- Y2Cu3GaO6 (C2/m): a learned potential, quasi-harmonic to first order, at constant pressure, without any electrons' part, on a structure that the potential relaxed and DFT didn't heat capacity at constant pressure at 300 K by a learned potential 240 J/(mol K)
- Ti3CAs (Cmcm): a learned potential, quasi-harmonic to first order, at constant pressure, without any electrons' part, on a structure that the potential relaxed and DFT didn't heat capacity at constant pressure at 300 K by a learned potential 103.0 J/(mol K)